Calculated properties

Calculations on Sc6IrRuPt4 (C2/m) with r²SCAN yield a mean bond length at the Ru site for 8-fold coordination of 2.814 Å and a mean bond length at the Ir site for 8-fold coordination of 2.814 Å.